First-principles data

With r2SCAN with HSE06 band edges, we obtain for a zinc-on-copper antisite defect in kesterite Cu2GeS4Zn (lattice site 2a (0 0 0), growth environment most favourable for its incorporation) (remark: further charges may be stable) a formation energy with Fermi level at valence band top (charge +1) of -0.34 eV.